{"formula": "Na2SrZn2S4", "sg": "C2/m", "xc": "r2SCAN meta-GGA", "mean Bader basin volume V_Bader of Na [Å3]": 10.2, "mean Bader basin volume V_Bader of Sr [Å3]": 17.9, "mean Bader basin volume V_Bader of Zn [Å3]": 13.9, "mean Bader basin volume V_Bader of S [Å3]": 34.8}
{"formula": "Y4ZnS3", "sg": "R-3m", "xc": "r2SCAN meta-GGA", "modulus of rigidity [GPa]": 45, "tensile modulus [GPa]": 115}
{"formula": "LaMoO4", "sg": "P4/nbm", "xc": "r2SCAN+U", "remark": "has imaginary modes", "lowest phonon frequency ω_min (imaginary shown as negative) [cm⁻¹]": -75, "upper limit of the phonon spectrum [cm⁻¹]": 850, "highest LO phonon frequency at Γ [cm⁻¹]": 846}
{"formula": "SrO3", "sg": "Aea2", "xc": "r2SCAN meta-GGA", "rms vibrational amplitude of Sr in the a direction at 298 K [angstrom]": 0.123, "√⟨u_b²⟩ of Sr at 298 K [angstrom]": 0.107, "rms thermal displacement of Sr atoms parallel to c at 298 K [angstrom]": 0.104, "rms vibrational amplitude of O in the a direction at 298 K [angstrom]": 0.139, "√⟨u_b²⟩ of O at 298 K [angstrom]": 0.125, "rms thermal displacement of O atoms parallel to c at 298 K [angstrom]": 0.121}
{"formula": "TlPuS2", "sg": "P63/mmc", "xc": "r2SCAN+rVV10", "valence-band hole effective mass within the ab plane [m0]": 0.52}
{"formula": "MnV2O5", "sg": "Cmcm", "xc": "r2SCAN+U", "modulus of rigidity [GPa]": 65, "tensile modulus [GPa]": 173}
{"formula": "Ba2GdO4", "sg": "I4/mmm", "xc": "r2SCAN, with independent particles", "optical constant k of the film at 193 nm": 0.88, "real part of the film's complex refractive index at 193 nm": 2.29, "thickness giving an optical density (OD) of 3 at a wavelength of 193 nm [nm]": 119}
{"formula": "Mg3Zn3Se5Te", "sg": "P3m1", "xc": "r2SCAN meta-GGA", "C33 [GPa]": 97.05, "C44 [GPa]": 17.77, "ν (Hill average)": 0.325, "longitudinal sound velocity vl (polycrystalline) [km s⁻¹]": 4.370, "shear sound speed (polycrystalline) [km s⁻¹]": 2.228, "Debye characteristic temperature from elastic data [K]": 252.7}
{"formula": "AgGaGeO4", "sg": "I-4", "xc": "r2SCAN meta-GGA", "modulus of rigidity [GPa]": 22.0, "tensile modulus [GPa]": 60.3, "lateral contraction ratio ν": 0.37, "crystal density [g/cm3]": 5.06, "modulus of hydrostatic compression [GPa]": 74.8, "universal elastic anisotropy (AU)": 0.50}
{"formula": "Mg2Ir5GaB2", "sg": "P4/mbm", "xc": "r2SCAN meta-GGA", "density of states at the Fermi energy [per eV per atom]": 0.22}
{"formula": "a-Ta–O (28.6 at.% Ta and 71.4 at.% O)", "case": "P-on-O substitution", "xc": "HSE06 hybrid DFT", "remark": "this method failed its lab check; a learned potential made the glass", "site-to-site standard deviation of the ε(+1/0) transition level relative to the valence band maximum [eV]": 0.39, "site-to-site standard deviation of the ε(0/-1) transition level relative to the valence band maximum [eV]": 0.33, "site-to-site standard deviation of the ε(+1/-1) transition level relative to the valence band maximum [eV]": 0.34}
{"formula": "Mn2RhSi", "sg": "F-43m", "xc": "r2SCAN meta-GGA", "orbital-resolved DOS at EF for Mn 3d (eV⁻¹ per Mn atom)": 0.80, "orbital-resolved DOS at EF for Rh 4d (eV⁻¹ per Rh atom)": 0.64, "orbital-resolved DOS at EF for Si 3p (eV⁻¹ per Si atom)": 0.43}